Computed values

[r²SCAN] PrFeSi2 (space group Cmcm): maximum atomic-sphere spin moment excluding 4f moments = 2.25 μB